Simulation summary

triclinic CsB<sub>3</sub>S<sub>5</sub> [P1] | DFT (r2SCAN) | hole eff. mass (directional harmonic avg.): 2.119 m₀
(10-11) rhombohedral Ta<sub>2</sub>Mo<sub>5</sub> surface [R-3m], film thickness 3.8 Å | DFT-PBEsol | electron work function: 4.13 eV
tetragonal Eu<sub>2</sub>ZnO<sub>2</sub>BrCl [I4mm] | DFT (r2SCAN) | conduction-band effective mass parallel to the ab plane: 0.37 m₀ | electron effective mass along the c axis: 0.62 m₀
cubic Cu<sub>3</sub>PO<sub>4</sub> [P-43m] | DFT (r2SCAN) | EFG asymmetry parameter η at the O site: 0.00 | absolute value of the nuclear quadrupole coupling constant of oxygen: 5.39 MHz | highest-frequency O NQR line: 1.62 MHz